DFT results

r2SCAN gives WSi (Pnma) a magnetic moment of 0.00 μB/formula unit.
r2SCAN predicts that Ba3Ti2S6 (I4/mmm) (remark: other calculations of this phase find no net moment) has a magnetic moment of 1.58 μB/formula unit.